Calculated properties

Zr3Pd4Ge4 (Immm); r²SCAN; energy above hull (E_hull) 51 meV per atom; E_coh per atom 5.26 eV atom⁻¹; electronic density of states at the Fermi level N(EF) 0.22 per eV per atom; unrenormalised electronic heat capacity coefficient 5.7 mJ/(mol K²); density ρ 8.77 g cm⁻³
Ca2TiRh4As3 (P-4m2); r²SCAN; energy above hull (E_hull) 51 meV per atom; E_coh per atom 4.84 eV atom⁻¹; electronic density of states at the Fermi level N(EF) 0.48 per eV per atom; unrenormalised electronic heat capacity coefficient 11.3 mJ/(mol K²); density ρ 7.18 g cm⁻³
ZrNb3Se8 (R-3m), at the lattice parameters of ZrTi3Se8; PBEsol+DMFT; Sommerfeld coefficient γ 16.81 mJ/(mol K²)
Co6CuAg (Pmm2); PBEsol+DMFT; Sommerfeld coefficient γ 289.60 mJ/(mol K²)
Sc3TiSb4 (Cmmm); r²SCAN; energy above hull (E_hull) 52 meV per atom; E_coh per atom 4.30 eV atom⁻¹; electronic density of states at the Fermi level N(EF) 0.27 per eV per atom; unrenormalised electronic heat capacity coefficient 5.04 mJ/(mol K²); density ρ 5.67 g cm⁻³; formation energy E_f calculated with spin–orbit coupling (SOC) -0.930 eV atom⁻¹
ScAl2Si (I4/mmm); r²SCAN; energy above hull (E_hull) 72 meV per atom; E_coh per atom 4.37 eV atom⁻¹; electronic density of states at the Fermi level N(EF) 0.27 per eV per atom; unrenormalised electronic heat capacity coefficient 2.52 mJ/(mol K²); density ρ 3.17 g cm⁻³
Eu2Au3In4 (P-62m); r²SCAN; energy above hull (E_hull) 0.0 meV per atom; E_coh per atom 3.35 eV atom⁻¹; electronic density of states at the Fermi level N(EF) 0.56 per eV per atom; unrenormalised electronic heat capacity coefficient 11.79 mJ/(mol K²); density ρ 10.22 g cm⁻³; formation energy E_f calculated with spin–orbit coupling (SOC) -0.673 eV atom⁻¹
D03 FeCo3; r²SCAN, quasi-harmonic to first order, at constant pressure, with the electrons' part, if any; heat capacity at constant pressure at 300 K (r2SCAN) 94.8 J/(mol K)
silver metaantimonate (AgSbO3) (Pmma); r²SCAN, harmonic, at constant volume; constant-volume heat capacity at 298 K (r2SCAN, harmonic approximation) 97.5 J/(mol K)
Co2FeB2 (P4/mbm); PBEsol+DMFT; Sommerfeld coefficient γ 26.120 mJ/(mol K²)
amorphous 34.2Al2O3–33.6SiO2–32.2ZrO2 (mol%); r²SCAN+rVV10 (remark: a learned potential made the glass); vibrational contribution to the entropy at 300 K 1.79 k_B per atom; zero-point vibrational energy 88.8 meV per atom
SrCu6Sb2 (P4/mmm); r²SCAN; energy above hull (E_hull) 75 meV per atom; E_coh per atom 3.57 eV atom⁻¹; electronic density of states at the Fermi level N(EF) 0.32 per eV per atom; unrenormalised electronic heat capacity coefficient 6.84 mJ/(mol K²); density ρ 7.23 g cm⁻³; formation energy E_f calculated with spin–orbit coupling (SOC) -0.204 eV atom⁻¹
BaGa5 (P6/mmm); r²SCAN; energy above hull (E_hull) 138 meV per atom; E_coh per atom 2.99 eV atom⁻¹; electronic density of states at the Fermi level N(EF) 0.51 per eV per atom; unrenormalised electronic heat capacity coefficient 7.26 mJ/(mol K²); density ρ 5.97 g cm⁻³
ordered GaP0.25As0.75 (I-42m); GGA-PBEsol; lowest ω_opt(Γ) (< 0 if imaginary) 78.07 1/cm; average linear thermal expansion coefficient at 300 K 5.411 10⁻⁶/K; thermodynamic Grüneisen parameter γth at 300 K 0.696; isobaric heat capacity Cp at T = 300 K 45.98 J/(mol K); 298.15 K entropy 63.00 J/(mol K)
TaNb2Si3C6 (P3m1); PBEsol+DMFT; Sommerfeld coefficient γ 9.42 mJ/(mol K²)
Y3Co2Pd (P4/mmm); PBEsol+DMFT; Sommerfeld coefficient γ 26.820 mJ/(mol K²)